Calculated properties

Formula, Case, Theory, Remark, Largest spin moment on one atom [μB]
InNbO3, "neutral indium vacancy (V_In) in a sheet, 30 atoms/cell", HISS, "doubtful: differences from other cells or methods may come from unequal k-meshes, smearings or other settings", 0.183